DFT results

We ran r2SCAN on K$_2$Ti$_5$N$_7$ (R$\bar{3}$m) (face: (0 1 14)) and found that its relative surface area of the {0 1 14} family on the equilibrium crystal shape (ECS) is 74 %.